r²SCAN+rVV10 predicts that Ru(HF₂)F₄ (#2) has a magnetization M of 0.00 μB/atom.
r²SCAN+rVV10 predicts that K₂AgI₄ (#11) has a DOS at EF with SOC of 0.10 per eV per atom.
r²SCAN+rVV10 predicts that Mg₈Al(001) surface (#12) has a specific surface energy of 0.68 J/m2.
r²SCAN shifted to the HSE06 gap predicts that CdTeF6 (R-3) has a n(E ⊥ c) at 589 nm of 1.70 and a n (E ∥ c, λ = 589 nm) of 1.72.
r2SCAN gives LiBaHgF₆ (#149) a Curie point temperature of 58 K, a magnetic ordering temperature in the mean-field approximation of 84 K, a paramagnetic Curie temperature θp of 84 K and a total magnon bandwidth W_mag of 66 meV.
r²SCAN+rVV10 gives bilayer ReSeS (remark: this method failed a lab check: work of separation) an energy per unit area required to separate the layers of 0.316 J/m2.
r2SCAN predicts that Ti₆GaSb₂ (#189) has an interband ε2 averaged over 800–2500 nm of 41.
r2SCAN gives lammerite-beta (cupric arsenate) an average electron effective mass of 4.40 m0.
HSE06 gives a W dopant on an Al site in non-crystalline Al₂MgO₄ (remark: this method failed its lab check; a learned potential made the glass) a CTL standard deviation across sites, (+3/+2), relative to E_VBM of 0.33 eV, a CTL standard deviation across sites, (+2/+1), relative to E_VBM of 0.21 eV, a CTL standard deviation across sites, (+1/0), relative to E_VBM of 0.31 eV and a CTL standard deviation across sites, (0/-1), relative to E_VBM of 0.71 eV.
r²SCAN+rVV10 gives Y₆Sb₃As₂Se (#12) a real permittivity ε′ at 633 nm of 9.2 and an imaginary relative permittivity (2nk) at 633 nm of 10.
r2SCAN predicts that ZrTi5Mn4 (P4/mmm) has a color coordinate L* of 76, a color coordinate a* of 1, a CIE b* of 0.00 and a chroma in the CIE L*a*b* colour space of 1.
r2SCAN gives BiSc5Se4 (Immm) a C44 of 27.3 GPa, a C55 of 80.7 GPa and a C66 of 25.9 GPa.
r2SCAN gives CaPtInSn (#12) a Sn 5s orbital occupancy per atom of 1.5, an occupied Sn 5s band center relative to the Fermi level of -7.72 eV, a Sn 5p orbital occupancy per atom of 3.0 and an occupied Sn 5p band center relative to the Fermi level of -3.29 eV.
r²SCAN with HSE06 band edges predicts that B vacancy in BiB2O4F (P32) (site 3a at 0.02 0.4 0.45, in the growth that favours it most) (remark: further charges may be stable) has a defect formation energy at the valence band maximum (q = -3) of 11.00 eV.
r2SCAN predicts that the (10-10) surface of LuIrSn (P-62m) (12.9 Å film) has an E_vac − EF of 3.82 eV.
PBEsol predicts that BaPd₂Si (#194) has a cell volume per atom of 22.1 Å³/atom.
r2SCAN predicts that CrMnIrGe (#216) has a density of states at the Fermi level of 0.53 per eV per atom.
r²SCAN+rVV10 predicts that the (001) surface of ThSi (Cmcm) has a specific surface energy of 1.38 J/m2.
r²SCAN+rVV10 predicts that AlGeTe₃ (#162) has a maximum phonon wavenumber of 302 cm^-1, a highest Γ-point LO phonon wavenumber of 301 cm^-1, a mean phonon frequency of 142 cm^-1, a first-moment Debye temperature of 273 K, a largest phonon DOS gap of 28 cm^-1 and an energy of zero-point lattice vibrations of 26.5 meV/atom.
r2SCAN predicts that Zr₃RuRh₂ (#123) has an EFG tensor eigenvalue Vzz for Ru of 1.29 ×10²¹ V/m², an EFG asymmetry (Ru) of 0.00, an abs(CQ) for Ru of 14.4 MHz, a maximum ruthenium nuclear quadrupole resonance (NQR) frequency of 4.32 MHz, an EFG tensor eigenvalue Vzz for Rh of -0.68 ×10²¹ V/m² and an EFG asymmetry (Rh) of 0.00.
optB88-vdW predicts that ZnSiSb₂ (#33) has an average electron effective mass of 0.06 m0.
r2SCAN predicts that SrAuScS₃ (#11) (absolute temperature 300 K) (remark: metallic, and in good metals electrons carry most of the heat; the lattice part leaves out scattering by electrons, so may be too high) has a lattice contribution to the thermal conductivity parallel to a of 1.1 W m⁻¹ K⁻¹, a b-direction phonon thermal conductivity kph of 4.2 W m⁻¹ K⁻¹ and a lattice thermal conductivity along the c axis of 0.90 W m⁻¹ K⁻¹.
rVV10 predicts that In2ZrN2 (R-3m) (remark: without LO-TO splitting) has a highest Γ-point phonon frequency of 538 cm^-1.
r2SCAN gives BaAg₅Cd (#119) a width of the hyperbolic frequency range of 0.00 eV and an interband ε2 averaged over 800–2500 nm of 36.
r2SCAN predicts that CaTaRh₂(102) surface (#123) (terminated by Rh over CaTa) has a half the trace of the surface stress tensor (tensile positive) of 1.2 N/m.
r2SCAN predicts that amorphous ZrO₂ with a CaCr overlayer (remark: a learned potential made the glass) has a work function of the separated electrode of 2.973 eV and a work of separation with slabs frozen at the interface geometry of 3.412 J/m2.
HSE06+D3(BJ) predicts that Zr3PtSe8 (P-3m1) has a cell volume per atom of 22.7 Å³/atom.
PBE0 gives Mg on Sc's site in cubic Sc2O3 (Ia-3) (remark: the host may rearrange around Mg_Sc(+1)) an ε(+/0) − Ev of 0.88 eV.
r2SCAN predicts that RbNa₃Li₁₂Si₄O₁₆ (#87) has an energy spacing of the two uppermost valence bands of 0.04 eV.
r2SCAN predicts that Ca₄AsPO (#107) (remark: without LO-TO splitting) has a highest Γ-point phonon frequency of 445 cm^-1.
RPBE predicts that LiGdF4 (I41/a) has an isotropic modulus of rigidity of 28.8 GPa, a Young's modulus of a randomly oriented polycrystal of 75.4 GPa, an isotropic Poisson's ratio of 0.309, a c11 of 100 GPa, a c12 of 41.6 GPa and a c13 of 47.3 GPa.
r²SCAN+rVV10 with HSE06 band edges predicts that the MgSc₂S₄(110) (Fd3̄m)/BeSe(110) (F4̄3m) interface has a valence band offset (film relative to the substrate) of -1.04 eV and a conduction band offset (film relative to the substrate) of -1.77 eV.